formula; symmetry; method; remark; result
CeFeCl6; C2/m, monoclinic; r²SCAN+U+rVV10; -; "conventional cell volume (16 atoms) 413.4 Å³; volume per atom 25.84 Å³"
VAu3; P4/nmm, tetragonal; SevenNet-l3i5 (machine-learned potential); doubtful: it relaxed to a cell whose proportions differ from the given one's by over 8%; conventional cell volume (Z = 2) 135.5 Å³
wurtzite magnesium telluride; -; DFT (r2SCAN); -; conventional cell volume (4 atoms) 134.9 Å³
Zr2CdC; P63/mmc, hexagonal; optB86b-vdW; -; conventional cell volume (8 atoms) 145.0 Å³
rutile tin dioxide; P42/mnm, tetragonal; LAK; -; "conventional cell volume 73.40 Å³; number of formula units Z 2; volume per atom 12.23 Å³"
zirconium carbosulfide MAX phase; P63/mmc, hexagonal; DFT (PBEsol); -; "conventional cell volume 120.2 Å³; number of formula units Z 2"
Co3PdSi4; R3, rhombohedral; DFT (PBEsol); -; "conventional cell volume (hexagonal axes) 272.8 Å³; number of atoms in the cell 24"
Zr4Pt4SnGeSi2; Pm, monoclinic; PBE0; -; "conventional cell volume 235.4 Å³; number of formula units Z 1"
LaAgBiF; P4/nmm, tetragonal; DFT (PBEsol); -; "conventional cell volume 171.1 Å³; number of formula units Z 2; volume per atom 21.39 Å³"
LaCu2GeSi; I4mm, tetragonal; DFT (LDA); -; "conventional cell volume 167.5 Å³; number of atoms in the cell 10"
AgIn2NiSb2; F222, orthorhombic; DFT (r2SCAN); -; conventional cell volume (24 atoms) 510.8 Å³
KTmO2; R-3m, rhombohedral; hybrid DFT (HSE06); -; "conventional cell volume (hexagonal axes) 184.8 Å³; number of formula units Z 3"
InAl3BAs5; R3m, rhombohedral; DFT (r2SCAN); -; conventional cell volume (hexagonal axes, Z = 3) 665.6 Å³
LuMg2; P4/nmm, tetragonal; DFT (r2SCAN); -; "conventional cell volume (Z = 2) 148.4 Å³; volume per atom 24.73 Å³"
Zn6SeO5; P31m, trigonal; DFT (PBEsol); -; conventional cell volume (Z = 1) 157.5 Å³
Na3Tl3CrO8; R-3m, rhombohedral; DFT (r2SCAN); -; "conventional cell volume (hexagonal axes) 609.8 Å³; number of formula units Z 3"
RaNpS3; Pnma; r²SCAN+rVV10; -; "conventional cell volume 569.8 Å³; number of atoms in the cell 20; volume per atom 28.49 Å³"
MoRh2Si; P4/mmm, tetragonal; PET-OMat-S (machine-learned potential); -; "conventional cell volume 55.16 Å³; number of formula units Z 1"
InAlO3; Pmn21, orthorhombic; BLYP; -; conventional cell volume (Z = 2) 173.0 Å³
TiCoNiAl; P4mm; DFT (PBEsol); -; "conventional cell volume 49.08 Å³; number of atoms in the cell 4"
Gd2YbSnC; P4/mmm, tetragonal; DFT (r2SCAN); -; "conventional cell volume 119.1 Å³; number of formula units Z 1; volume per atom 23.83 Å³"
rock-salt barium sulfide; -; PW91; -; "conventional cell volume 268.3 Å³; number of atoms in the cell 8"
C2H4N2S2; P21/c, monoclinic; rVV10; -; conventional cell volume (20 atoms) 242.1 Å³
BNH2; Cmc21, orthorhombic; r²SCAN+D4; -; "conventional cell volume (Z = 4) 97.60 Å³; volume per atom 6.100 Å³"